Simulation summary

calcium metavanadate (CaV<sub>2</sub>O<sub>6</sub>) (C2/m), Ca interstitial | r2SCAN with HSE06 band edges (remark: further charges may be stable) | PL band width W(300 K) for hole capture by the +1 state 0.47 eV